Formula, Symmetry, Case, Functional, Remark, Result
ScNiZnO4, C2/c, -, r2SCAN+U, -, energy separation to the next valence band of the same spin 0.50 eV
Al5Ag3IrRu, Cm, -, HSE06 hybrid DFT, -, DOS within ~0.2 eV of E_F 0.260 states/eV per atom
CdIn4Sb4S, R3m, -, r2SCAN+rVV10, -, N_4d(E_F) of Cd in states/(eV·Cd atom) 0.00; N_5s(E_F) of In in states/(eV·In atom) 0.00; N_5p(E_F) of In in states/(eV·In atom) 0.001; N_5s(E_F) of Sb in states/(eV·Sb atom) 0.00; N_5p(E_F) of Sb in states/(eV·Sb atom) 0.005; N_3p(E_F) of S in states/(eV·S atom) 0.00
a-Al0.6Hf0.4O1.03N0.44/GaN interface, -, -, r2SCAN with hybrid band edges, a learned potential made the glass; this method failed a lab check: barrier for electrons, conduction band offset (insulator relative to the semiconductor) 1.719 eV
CsRbNaAs, P63mc, at 2 GPa, TASK, doubtful, m_h* (harmonic average over directions) 1.912 mₑ
CH3SiNO, Pnma, ε_biax = -1% in the (001) plane, HSE06+D3, -, first-shell N bond distance (max.) 1.191 Å; strain perpendicular to the (001) plane 0.089 %
NdZnIn, P63/mmc, -, r2SCAN meta-GGA, 4f moments left out, total magnetic moment per atom 0.00 μB per atom
InCdSbTe, R3m, -, HSE06 hybrid DFT, -, computed VBM–CBM gap 0.73 eV